Simulation summary

| compound | symmetry | case | functional | remark | result |
|---|---|---|---|---|---|
| Mg4CdZnO6 | P-3m1 | - | DFT-HSE06 | - | calculated E<sub>g</sub>^dir 3.900 eV |
| calcium gallium phosphide (Ca<sub>5</sub>Ga<sub>2</sub>P<sub>6</sub>) | Pbam, orthorhombic | - | r2SCAN shifted to the HSE06 gap | - | n (E ∥ a, λ = 589 nm) 3.31; refractive index at 589 nm for light polarized along b 3.94; n (E ∥ c, λ = 589 nm) 3.31 |
| Hf-Nb-Zn compound Hf<sub>2</sub>NbZn<sub>3</sub> | P4/mmm, tetragonal | - | DFT-r2SCAN | - | magnetization M 0.0 μ_B/atom |
| Ca4ZnO5 | I4 | - | DFT-r2SCAN | - | mass-specific isochoric heat capacity at 298 K 0.686 J/(g K) |
| CaLa2PtO6 | P21/c | - | DFT-r2SCAN | - | electron effective mass m<sub>e</sub>* along the b direction 1.9 m0; CB effective mass m<sub>e</sub>* at 4° from the a* direction 2.7 m0; electron m* at 4° relative to the c axis 2.9 m0 |
| titanium chromium boride (TiCrB<sub>4</sub>) | P6/mmm, hexagonal | - | DFT-r2SCAN | - | free-carrier plasma energy without interband screening 3.76 eV; lowest of the three principal unscreened plasma energies 3.70 eV; lowest plasmon energy ħω_pl 23.83 eV; solar absorptance α<sub>s</sub> (opaque) 44 %; T<sub>vis</sub> of a 10 nm film 24 %; hyperbolic bandwidth 0.00 eV |
| tetragonal sodium cobalt diphosphate | - | - | r2SCAN+U | - | m<sub>e</sub>* 27.00 m0 |
| KNiH<sub>9</sub>C<sub>2</sub>O<sub>10</sub> | P-1, triclinic | - | r2SCAN+U | - | magnetization M 0.1 μ_B/atom |
| SrZnOTe | P6<sub>3</sub>mc, hexagonal | -0.75% (10-10) biaxial strain | r2SCANh | - | calculated E<sub>g</sub>^dir 3.057 eV |
| Co-Rh-Ir compound Co<sub>4</sub>RhIr | Immm, orthorhombic | - | DFT-r2SCAN | - | mean atomic volume 12 Å³ per atom |
| scandium manganese carbide (ScMn<sub>3</sub>C<sub>2</sub>) | Amm2, orthorhombic | - | DFT-r2SCAN | - | worst-axis resistivity scaling figure of merit ρ<sub>0</sub> × λ 22.6 ×10⁻¹⁶ Ω m²; spin polarization of the current -18 % |
| Fd-3m La<sub>2</sub>Zr<sub>2</sub>O<sub>7</sub>(110) on P-3m1 SrMg<sub>2</sub>As<sub>2</sub>(0001) | - | - | r2SCAN+rVV10 | - | work of separation per unit area 0.851 J/m2; shortest film–substrate distance 1.98 Å; dipole-induced potential shift at the interface -0.959 eV |
| Mg0.5Mn0.5Se | F-43m | random alloy | r2SCAN+rVV10 | - | ΔE<sub>mix</sub> 8.5 meV atom⁻¹; regular-solution interaction parameter 0.068 eV per shared site; spin magnetisation per atom 0.00 μ_B/atom; ρ 3.88 g/cm^3; departure of the cell volume from Vegard's law (positive if larger) 0.4 % |
| Y6As3TeS2 | C2/m | - | DFT-r2SCAN | - | worst-axis resistivity scaling figure of merit ρ<sub>0</sub> × λ 25.5 ×10⁻¹⁶ Ω m² |
| Sc-Cu-Au-Zn compound ScCuAu<sub>4</sub>Zn<sub>2</sub> | R-3m, rhombohedral | - | DFT-r2SCAN | - | Cu quadrupolar coupling constant C<sub>Q</sub> (absolute value) 2.78 MHz; highest-frequency Cu NQR line 1.39 MHz; principal EFG component V<sub>zz</sub> at the Zn site 1.27 ×10²¹ V/m²; quadrupole asymmetry parameter for zinc 0.00; Zn quadrupolar coupling constant C<sub>Q</sub> (absolute value) 3.75 MHz; highest-frequency Zn NQR line 1.12 MHz |
| C<sub>8</sub>H<sub>12</sub>BrN<sub>3</sub>O<sub>3</sub>S | P2<sub>1</sub>, monoclinic | - | r2SCAN+rVV10 | - | principal EFG component V<sub>zz</sub> at the S site -26.1 ×10²¹ V/m²; quadrupole asymmetry parameter for sulfur 0.54; S quadrupolar coupling constant C<sub>Q</sub> (absolute value) 43.9 MHz; highest-frequency S NQR line 23.0 MHz; principal EFG component V<sub>zz</sub> at the Br site 3.88 ×10²¹ V/m²; quadrupole asymmetry parameter for bromine 0.65 |
| silver copper aluminum telluride (AgCuAl<sub>2</sub>Te<sub>4</sub>) | I-42m, tetragonal | Al monovacancy (VAl), under the most favorable growth conditions for the defect | r2SCAN+rVV10 with HSE06 band edges | further charges may be stable | defect formation energy of the -2 charge state for E<sub>F</sub> at the valence band edge 2.35 eV; defect formation energy of the -3 charge state for E<sub>F</sub> at the valence band edge 3.52 eV |
| monoclinic silicon monoarsenide | - | O atom occupying an As lattice site (OAs), on the 4i (0.33, 0, 0.33) site | r2SCAN+rVV10 with HSE06 band edges | - | (+/-) defect level above the top of the valence band 0.31 eV; (+/-) defect level below the bottom of the conduction band 1.22 eV |
| La<sub>6</sub>As<sub>3</sub>Te<sub>2</sub>Se | C2/m, monoclinic | - | r2SCAN+rVV10 | - | formation energy per atom -2.0 eV atom⁻¹ |
| Mg-Hf-Al compound MgHf<sub>2</sub>Al<sub>3</sub> | P6<sub>3</sub>/mmc, hexagonal | - | DFT-r2SCAN | - | bare plasma frequency ω<sub>pl</sub> 3.01 eV; Fermi velocity v<sub>F</sub> (rms) 3.52 ×10⁵ m/s; ρ<sub>0</sub> × λ 21.2 ×10⁻¹⁶ Ω m²; minimum plasma energy ħω_p 2.95 eV; maximum plasma frequency 3.03 eV; ρ<sub>0λ</sub> along the best axis 20.9 ×10⁻¹⁶ Ω m² |
| Y<sub>5</sub>AsTe<sub>5</sub> | C2/m, monoclinic | - | r2SCAN+rVV10 | - | worst-axis resistivity scaling figure of merit ρ<sub>0</sub> × λ 36.7 ×10⁻¹⁶ Ω m² |
| scandium titanium tin oxide (Sc<sub>2</sub>Ti<sub>2</sub>Sn<sub>2</sub>O) | I4/mmm, tetragonal | - | DFT-r2SCAN | - | Ti quadrupolar coupling constant C<sub>Q</sub> (absolute value) 11.5 MHz; highest-frequency Ti NQR line 2.34 MHz; principal EFG component V<sub>zz</sub> at the Sn site -2.53 ×10²¹ V/m²; quadrupole asymmetry parameter for tin 0.66; principal EFG component V<sub>zz</sub> at the O site 0.83 ×10²¹ V/m²; quadrupole asymmetry parameter for oxygen 0.96 |
| La<sub>27.6</sub>Sr<sub>15.5</sub>O<sub>56.9</sub> glass | - | - | r2SCAN+rVV10 | a learned potential made the glass; this method failed its lab check; its conductivities tend to be low | AF thermal conductivity at 600 K 0.734 W/mK |
| Ag<sub>10</sub>Si<sub>4</sub>O<sub>13</sub> | P-1, triclinic | Cl atom occupying an O lattice site (ClO), on the 2i (0.18, 0.12, 0.22) site | r2SCAN with HSE06 band edges | further charges may be stable | (+/0) defect level above the top of the valence band 1.58 eV; (+/0) defect level below the bottom of the conduction band 0.05 eV |
| Ba-Sr-Au compound BaSrAu<sub>3</sub> | Amm2, orthorhombic | external pressure of 6 GPa | SCAN | - | calculated E<sub>gap</sub> 0.0 eV |
| ordered NaMgSb<sub>0.5</sub>P<sub>0.5</sub> | P4mm, tetragonal | - | r2SCAN shifted to the HSE06 gap | - | refractive index perpendicular to the c axis at 589 nm 3.10; n (E ∥ c, λ = 589 nm) 3.21 |
| ordered Ta<sub>0.5</sub>Nb<sub>0.5</sub>S<sub>2</sub> | P-3m1, trigonal | (2,2) superlattice | HSE06+D3(BJ) | - | formation energy per atom -1.2 eV atom⁻¹ |
| NaCa2IO6 | P21/c | F on O's site, site 4e at 0.26 0.73 0.43 | r2SCAN with HSE06 band edges | - | emission FWHM at room temperature for hole capture in charge state 0 0.77 eV |
| sodium gadolinium chloride (NaGdCl<sub>4</sub>) | P-1, triclinic | at a temperature of 300 K | r2SCAN+rVV10 | - | lattice thermal conductivity 0.82 W/mK; κ<sub>lat</sub> without phonon-isotope scattering 0.83 W/mK; κ<sub>ph</sub> with boundary scattering for 100 nm grains 0.73 W/mK; lattice thermal diffusivity 0.52 mm²/s; C<sub>V</sub> per unit volume 1.59 MJ/(m³ K); heat-capacity-weighted relative anharmonic linewidth (% of phonon frequency) 6.4 |
| strontium manganese oxide (SrMn<sub>6</sub>O<sub>11</sub>) | Cmc2<sub>1</sub>, orthorhombic | - | r2SCAN+U | - | maximum spin moment within an atomic sphere 3.65 Bohr magnetons; splitting between spin-up and spin-down bands averaged over the top 1 eV of filled states 0.005 eV; avg. spin splitting (CBM to CBM + 1 eV) 0.004 eV |
| indium gallium aluminum nitride (InGaAlN<sub>3</sub>) | P3m1, trigonal | uniaxially strained by -1% along [0001] | TASK | - | calculated E<sub>g</sub>^dir 1.815 eV |
| cesium dysprosium cadmium telluride (CsDyCdTe<sub>3</sub>) | Cmcm, orthorhombic | - | r2SCAN+rVV10 | - | single-crystal elastic constant C11 51.9 GPa; single-crystal elastic constant C12 13.5 GPa; single-crystal elastic constant C13 10.5 GPa; single-crystal elastic constant C22 27.2 GPa; single-crystal elastic constant C23 9.6 GPa; single-crystal elastic constant C33 65.6 GPa |